{"compound": "Bi2P2Te4I3Br", "space_group": "Cm", "method": "rVV10", "cell volume [Å³]": 836.8, "number of formula units Z": 2}
{"compound": "LiIn2SbTe2", "space_group": "I-4m2", "method": "CAM-B3LYP", "unit cell volume [Å³]": 405.5, "number of atoms in the cell": 12}
{"compound": "NaTi7V7O24(SO4)", "space_group": "P1", "method": "r2SCAN+U", "unit cell volume (Z = 1) [Å³]": 540.8, "volume per atom [Å³]": 12.29}
{"compound": "CrIr5", "space_group": "Cmmm", "method": "r2SCAN meta-GGA", "volume of the conventional unit cell (Z = 2) [Å³]": 167.2}
{"compound": "PtS2Cl6", "space_group": "P-1", "method": "rev-vdW-DF2", "unit-cell volume [Å³]": 223.7, "number of atoms in the cell": 9, "volume per atom [Å³]": 24.86}
{"compound": "ZrGeO4", "space_group": "I41/a", "method": "rigid-ion Morse (force field)", "unit cell volume (Z = 4) [Å³]": 252.9}
{"compound": "TiMoGe2Si2", "space_group": "C2", "method": "PET-OMat-S (machine-learned potential)", "cell volume V (Z = 2) [Å³]": 176.7}
{"compound": "TaAs", "space_group": "P-62m", "method": "DFT (PBEsol)", "unit cell volume (Z = 3) [Å³]": 117.2}
{"compound": "SrCO3", "space_group": "P21/m", "method": "r2SCAN meta-GGA", "conventional cell volume [Å³]": 133.1, "number of atoms in the cell": 10}
{"compound": "Rb2LiAgTe2", "space_group": "P-4m2", "method": "DFT (PBE)", "unit-cell volume [Å³]": 200.6, "number of formula units Z": 1}
{"compound": "CuFeGaRhO5", "space_group": "Cmc21", "method": "r2SCAN+U+rVV10", "volume of the conventional unit cell [Å³]": 360.7, "number of formula units Z": 4, "volume per atom [Å³]": 10.02}
{"compound": "CsPbBr3", "space_group": "Amm2", "method": "DFT (PBEsol)", "volume of the unit cell (Z = 4) [Å³]": 784.4}
{"compound": "TiAuNiAl", "space_group": "F-43m", "method": "DFT (PBEsol)", "volume of the unit cell [Å³]": 230.2, "number of atoms in the cell": 16}
{"compound": "Cs4RbAgO2Te", "space_group": "P4/mmm", "method": "DFT (PBEsol)", "conventional cell volume [Å³]": 330.5, "number of formula units Z": 1}
{"compound": "Cu", "space_group": "Fm-3m", "method": "DFT-LDA", "cell volume [Å³]": 43.69, "number of atoms in the cell": 4}
{"compound": "Ca2TiPbO6", "space_group": "P4/mmm", "method": "DFT (PBEsol)", "cell volume V (Z = 1) [Å³]": 131.0, "volume per atom [Å³]": 13.10}
{"compound": "W5Fe", "space_group": "P4/mmm", "method": "EAM (force field)", "unit cell volume [Å³]": 91.15, "number of formula units Z": 1}
{"compound": "Li4Fe2O5", "space_group": "Cmmm", "method": "r2SCAN+U", "cell volume V [Å³]": 202.4, "number of formula units Z": 2}
{"compound": "Tl2CN2", "space_group": "P-1", "method": "r2SCAN+rVV10", "unit cell volume [Å³]": 294.3, "number of formula units Z": 3}
{"compound": "Zr2Fe3Ga", "space_group": "P63/mmc", "method": "r2SCAN meta-GGA", "unit-cell volume (12 atoms) [Å³]": 182.2}
{"compound": "ScCu2NiB", "space_group": "P4/mmm", "method": "HSEsol", "volume of the conventional unit cell [Å³]": 61.20, "number of atoms in the cell": 5}
{"compound": "CuSi", "space_group": "Immm", "method": "DFT (PBEsol)", "unit cell volume [Å³]": 109.4, "number of atoms in the cell": 8, "volume per atom [Å³]": 13.67}
{"compound": "ordered Ga0.4Al0.6N", "space_group": "Imm2", "method": "PET-OMat-S (machine-learned potential)", "cell volume V (20 atoms) [Å³]": 221.6}
{"compound": "Cd2HgF6", "space_group": "Immm", "method": "DFT-LDA", "unit cell volume [Å³]": 231.1, "number of atoms in the cell": 18}